formula, symmetry, method, L* value, CIELAB a*, colour coordinate b*, metric chroma C*ab
Ag2 Ga2 Zn7, "C2/m, monoclinic", DFT (r2SCAN), 89, 0.00, -1, 1
As2 Cu1 Y2, "P6_3/mmc, hexagonal", DFT (r2SCAN), 74, -3, 11, 11